Calculations on Cu15Ni2Sr2 (space group R-3m) with r²SCAN yield a ⟨V_Bader⟩(Sr) of 16.9 Å^3, a ⟨V_Bader⟩(Ni) of 12.8 Å^3 and a ⟨V_Bader⟩(Cu) of 13.6 Å^3.
Calculations on Ga2HfNb2 (space group P4/mbm) with r²SCAN yield a ⟨V_Bader⟩(Hf) of 16.3 Å^3, a ⟨V_Bader⟩(Nb) of 17.5 Å^3 and a ⟨V_Bader⟩(Ga) of 17.9 Å^3.
With r²SCAN, we obtain for Al2V6W (space group P-31m) a ⟨V_Bader⟩(V) of 12.9 Å^3, a ⟨V_Bader⟩(W) of 19.0 Å^3 and a ⟨V_Bader⟩(Al) of 15.1 Å^3.
Calculations on AlNb2Ni2 (space group Cmmm) with r²SCAN yield a ⟨V_Bader⟩(Nb) of 15.1 Å^3, a ⟨V_Bader⟩(Ni) of 14.4 Å^3 and a ⟨V_Bader⟩(Al) of 12.1 Å^3.